{"compound": "Fe5Ni3", "space_group": "I4/mmm, no. 139", "method": "PBEsol", "conventional cell volume (Z = 2) [Å³]": 177.1, "volume per atom [Å³]": 11.07}